Computed values

At the PET-OMat-S (machine-learned potential) level, TiAgGa2 (P-6m2) shows an elastic constant C<sub>44</sub> of 65.51 GPa, a ν<sub>H</sub> of 0.267, a longitudinal wave speed c<sub>L</sub> in a polycrystal of 4.736 km/s, a speed of sound (shear waves, polycrystal) of 2.669 km/s and an elastic-constant Debye temperature T<sub>D</sub> of 345.0 K.

According to r2SCAN+rVV10, PaUO4Cl2 (Cm) has a net magnetic moment μ of 0.0 μB/atom.

At the HSEsol level, MgInPTe (R3m) shows a net magnetic moment μ of 0.0 μB/atom.

According to LDA, marcasite-type iron diselenide (-2% uniaxial strain along [001]) has a strain energy per atom of 4.783 meV/atom and a stress along the uniaxial loading direction (positive for tension) of -4.775 GPa.

According to r2SCAN, LaHgTe (P4/nmm) has a formation energy per atom of -1.2 eV atom⁻¹.

At the PBE level, alpha-MnTe (P63/mmc) shows a net magnetic moment μ of 0.0 μB/atom.

At the LDA level, a (1 0 0) slab of gallium(III) sulfide (Imm2) (12.6 Å film) shows a surface electron affinity (EA) of 4.3 eV.

According to PET-OMat-S (machine-learned potential), Hf3VN4 (Pm-3m) (remark: not the ground state) has a formation energy per atom of -1.6 eV atom⁻¹.

According to r2SCAN, TbNiGe<sub>3</sub> (Cmmm) has a modulus of elasticity in shear of 70 GPa and a Young's modulus of 174 GPa.

At the PBEsol with the coupling to phonons level, YAlI (P-3m1) shows a γ of 3.17 mJ/(mol K²).

At the r2SCAN level, KGeP (P6<sub>3</sub>mc) shows a computed minimum direct band gap of 1.14 eV.

According to r2SCAN, Ca<sub>2</sub>YPt (Cmcm) has an atomic volume of 30 Å³/atom.